First-principles data

Within AM05, BaAg2HfSe2S2 (C2) is found to have a formation energy referenced to the I222 phases of BaAg2HfSe4 and BaAg2HfS4 of 3.952 meV/atom.